Computed values

r2SCAN+rVV10 gives Bi(0001) on an AlF3(01−12) (rhombohedral trifluoride type) substrate (remark: this method failed a lab check: a work of adhesion's change between two substrates) a work of separation of 0.23 J/m², a work of adhesion (at most twice the metal's surface energy) of 0.23 J/m² and a contact angle of 105 degrees.